First-principles data

r2SCAN+rVV10 run on monoclinic C10H22N4O10 [C2, #5] finished: mean Bader basin volume (C) = 8.0 Å³, mean Bader basin volume (H) = 2.8 Å³, mean Bader basin volume (O) = 17.3 Å³, mean Bader basin volume (N) = 16.6 Å³
r2SCAN run on monoclinic K2BaThO4 [P2/m, #10] finished: mean Bader basin volume (K) = 20.7 Å³, mean Bader basin volume (Ba) = 24.6 Å³, mean Bader basin volume (Th) = 19.2 Å³, mean Bader basin volume (O) = 17.8 Å³
r2SCAN run on Sr8Ni3N8 [C2/m] finished: mean Bader basin volume (Sr) = 18.9 Å³, mean Bader basin volume (Ni) = 18.5 Å³, mean Bader basin volume (N) = 18.4 Å³
r2SCAN run on tetragonal Pt7AlSn2 [I4/mmm, #139] finished: mean Bader basin volume (Pt) = 19.8 Å³, mean Bader basin volume (Al) = 5.0 Å³, mean Bader basin volume (Sn) = 15.7 Å³
r2SCAN run on hexagonal PuCoGa [P-62m, #189] finished: mean Bader basin volume (Pu) = 20.2 Å³, mean Bader basin volume (Co) = 15.5 Å³, mean Bader basin volume (Ga) = 16.2 Å³
r2SCAN run on orthorhombic Li8Sb2S [Immm, #71] finished: mean Bader basin volume (Li) = 4.0 Å³, mean Bader basin volume (Sb) = 59.9 Å³, mean Bader basin volume (S) = 43.1 Å³
r2SCAN+U+rVV10 run on monoclinic cupric sulfate (CuSO4) [P21/m, #11] finished: mean Bader basin volume (Cu) = 9.9 Å³, mean Bader basin volume (S) = 3.6 Å³, mean Bader basin volume (O) = 14.7 Å³
r2SCAN run on tetragonal Ta2Pd9Zn [P4/mmm, #123] finished: mean Bader basin volume (Ta) = 12.8 Å³, mean Bader basin volume (Pd) = 15.8 Å³, mean Bader basin volume (Zn) = 11.9 Å³